compound, system, method, remark, result
"Al impurity on a mixed (Ge,Si) site at the interface between CoSi2(001) and Si0.5Ge0.5(001)", 1.62 × 10¹⁴ atoms per square centimeter, DFT-r2SCAN, the contact is strongly strained; an idealized interface; this method failed its lab check, energy for Si-site substitution in the CoSi2 interior with respect to the main interfacial site 0.39 eV
NiGe(101)/Ge(111) interface with B substituted for Ge, 1.79 × 10¹⁴ atoms per square centimeter, DFT-r2SCAN, an idealized interface; this method failed its lab check, relative energy of the interface interstitial (main interface site as zero) 0.17 eV; energy for Ge-site substitution in the NiGe interior with respect to the main interfacial site 0.53 eV
NiGe(101)/Ge(111) interface with Si substituted for Ge, 1.79 × 10¹⁴ atoms per square centimeter, DFT-HSE06, an idealized interface; the same calculation in r2SCAN failed its lab check, "substitutional impurity energy in the bulk of the germanium, referenced to the principal interfacial site 0.25 eV; energy at the substitutional site in the third Ge atomic layer relative to the main interface site 0.22 eV; relative energy (Ge site in the 2nd atomic layer of NiGe vs. main interface site) 0.00 eV; ΔE vs. main interface site (Ge site, 3rd atomic layer of NiGe) 0.01 eV; energy for Ge-site substitution in the NiGe interior with respect to the main interfacial site -0.07 eV"
substitutional As on the Si site at the GaP/Si(001) interface, 1.69 × 10¹⁴ atoms per square centimeter, DFT-r2SCAN, -, "substitutional impurity energy in the bulk of the silicon, referenced to the principal interfacial site 0.11 eV; energy at the substitutional site in the seventh Si atomic layer relative to the main interface site 0.11 eV; energy at the substitutional site in the third Si atomic layer relative to the main interface site 0.20 eV; energy at the substitutional site in the second Si atomic layer relative to the main interface site 0.00 eV; relative energy when substituting for Si in the first Si atomic layer (main interface site = 0) 0.80 eV"